DFT results

PET-OMat-S (machine-learned potential) predicts that sulvanite-type Cu3TaSe4 has a cell volume V of 186.6 Å³, a number of atoms in the cell of 8 and a volume per atom of 23.33 Å³.

LDA gives Mg3Cd5O8 (Pm) a cell volume V of 225.8 Å³ and a number of atoms in the cell of 16.

r2SCAN gives ZrTiO4 (I41/a) a cell volume V (24 atoms) of 258.0 Å³ and a volume per atom of 10.75 Å³.

r2SCAN gives Ba4Hf2TaO10 (I4/mmm) a cell volume V of 516.1 Å³, a number of formula units Z of 2 and a volume per atom of 15.18 Å³.

PBEsol predicts that Ca4AuSnN2 (Amm2) has a cell volume V of 325.7 Å³ and a number of formula units Z of 2.

r2SCAN+rVV10 predicts that Ga2CO (R-3m) has a cell volume V (hexagonal axes, Z = 6) of 261.8 Å³.

r2SCAN predicts that CaMgFeAs2 (P3m1) has a cell volume V (5 atoms) of 108.7 Å³.

MS2 gives Mg5Ti3 (I4/mmm) a cell volume V of 311.8 Å³ and a number of formula units Z of 2.

r2SCAN0 predicts that HfB2O5 (P21/c) has a cell volume V of 267.5 Å³ and a number of formula units Z of 4.

HSEsol predicts that Ti3RuZn4 (P4/mmm) has a cell volume V of 117.5 Å³ and a number of formula units Z of 1.

MACE-MPA-0 (machine-learned potential) gives Cd2ZnSSe2 (Cm) a cell volume V of 318.9 Å³ and a number of formula units Z of 2.

HSE06+D3 gives SbAsO3 (Pc) a cell volume V of 319.6 Å³ and a number of atoms in the cell of 20.

r2SCAN predicts that ZrHf2TaSi4 (Pmmm) has a cell volume V of 137.4 Å³, a number of formula units Z of 1 and a volume per atom of 17.17 Å³.

r2SCAN gives VWCN (P3m1) a cell volume V (Z = 1) of 38.30 Å³ and a volume per atom of 9.576 Å³.

PBEsol gives tetragonal BaO2 (I4/mmm) a cell volume V of 98.73 Å³ and a number of atoms in the cell of 6.

PET-MAD-S 1.6 (machine-learned potential) gives Ta4Si3Ge (C2/m) a cell volume V (16 atoms) of 258.5 Å³.